Simulation summary

Bi4Te5S (No. 166), temperature: 700, phases: crystal | r2SCAN+rVV10 | V_cryst (AIMD, 700 K): 34.60 A^3/atom